First-principles data

| crystal | space group | system | theory | remark | result |
|---|---|---|---|---|---|
| Hf3Ru4Al | R-3m | - | PET-OMat-S (machine-learned potential) | - | enthalpy of formation -0.78 eV atom⁻¹ |
| tetragonal ErAgTe₂ | P4̄2₁m | at 300 K | r2SCAN+rVV10 | - | lattice thermal conductivity (kL) 1.2 W/m-K; isotopically pure lattice thermal conductivity 1.2 W/m-K; lattice thermal conductivity at a grain size of 100 nm 0.88 W/m-K; thermal diffusivity due to phonons 0.87 mm²/s; volumetric heat capacity at constant volume 1.42 MJ/(m³ K); heat-capacity-weighted anharmonic linewidth-to-frequency ratio in percent 4.8 |
| hexagonal Pd₂InSb | P6̄m2 | - | r²SCAN | - | unscreened plasma energy of the conduction electrons 6.51 eV; lowest unscreened intraband plasma energy over electric-field directions 4.71 eV; lowest-energy plasmon 13.49 eV; plasmonic quality factor −ε1/ε2 at 633 nm 0.18; solar absorptivity of the opaque material 35 %; luminous transmittance T_lum for a 10 nm thin film 29 % |
| rhombohedral Na₂PbHf₃O₈ | R3m | - | r²SCAN | - | electron effective mass mn* (density of states) 3.0 m_e; 300 K effective density of conduction-band states NC 1.3e+20 cm⁻³; energy distance from the lowest conduction band to the next 0.00 eV; mh* 1.4 m_e; valence-band density-of-states effective mass 4.2 m_e; Nv at 300 K 2.1e+20 cm⁻³ |
| monoclinic SrCoRuO₅ | P2₁/c | - | r2SCAN+U | - | maximum local moment m_max 1.79 μB; magnetisation μ0M 0.00 T; energy by which FM order is favored over the best competing order -34 meV per magnetic atom |
| La3Sn2O | Pnma | - | r²SCAN | - | enthalpy of formation -1.62 eV atom⁻¹ |
| Mg5PdZn4 | P4/mmm | - | r²SCAN | - | bulk resistivity times mean free path along the axis where the product is largest 12.4 ×10⁻¹⁶ Ω m² |
| tetragonal gadolinium vanadate | P4/nbm | - | HSE06 | - | calculated smallest direct gap 3.82 eV |
| tetragonal SrCa₂Cu | P4/mmm | - | r²SCAN | - | Cu 3d orbital occupancy per atom 9.9; centroid of the occupied Cu 3d PDOS (EF = 0) -2.75 eV |
| tetragonal YGaSnSi | P4/mmm | - | WC | - | density of states within about 0.2 eV of the Fermi energy 0.418 states/eV per atom |
| trigonal Ca₂Au₆Sb | P3̄ | - | r²SCAN | - | magnetization M 0.00 μB/atom |
| orthorhombic RbHg₂InTe₄ | I222 | neutral Rb self-interstitial (Rbᵢ), 32-atom cell, from the pure elements | HSE06 | doubtful: it includes the strain energy of another functional's geometry | formation energy E_f -0.47 eV |
| trigonal CaTiTeO₆ | P312 | Al on the Ti site (Al_{Ti}) | r2SCAN with HSE06 band edges | - | zero-phonon line for electron capture in charge state 0 2.75 eV; Franck–Condon relaxation energy on electron trapping by the 0 charge state 1.24 eV; ⟨ħω⟩ (e⁻ capture, initial q = 0) 62 meV; lower-bound Huang-Rhys factor for capture of an electron by the defect with charge 0 20.2; classical ΔEb for nonradiative electron capture at charge 0 0.46 eV; Eem (radiative e⁻ capture, initial charge 0) 1.51 eV |
| tetragonal Ru₄ZnAl₅ | P4/mmm | - | r²SCAN | - | mean atoms-in-molecules (AIM) charge on Ru -2.25 e; mean atoms-in-molecules (AIM) charge on Zn -0.62 e; mean atoms-in-molecules (AIM) charge on Al 1.92 e |
| cubic Na₄Zn₃(AsO₄)₃Cl | P4̄3n | - | r²SCAN | - | shear modulus μ 15 GPa; modulus of elasticity in tension 40 GPa |
| trigonal RbGaUBr₆ | P3̄1c | - | r2SCAN+U shifted to the HSE06 gap | - | ordinary refractive index at 589 nm 1.89; real part of the refractive index for E ∥ c at 589 nm 1.80 |